We ran AMSET (r2SCAN's bands fitted to HSE06's, with spin-orbit coupling) on beryllium orthosilicate in R3̄ (temperature: 300, bands: hse06, carriers: holes, doping: 19) and found that its mobility of holes at 300 K by AMSET is 40 cm²/(V s), its mobility of holes at 300 K by AMSET along the second-best axis is 46 cm²/(V s), its share of polar phonons in the pure crystal's scattering of holes at 300 K is 83 %, its mobility with 10¹⁹ holes per cm³ at 300 K by AMSET is 7 cm²/(V s), its conductivity with 10¹⁹ holes per cm³ at 300 K by AMSET is 11 S/cm and its Seebeck coefficient with 10¹⁹ holes per cm³ at 300 K by AMSET is 489 μV/K.

When pyrite-type magnesium ditelluride is calculated with AMSET in r2SCAN with spin-orbit coupling, the mobility of holes at 300 K by AMSET is 53 cm²/(V s), the peak power factor with holes at 300 K by AMSET is 76.6 μW/(cm K²) and the Seebeck coefficient with 10¹⁹ holes per cm³ at 300 K by AMSET is 424 μV/K.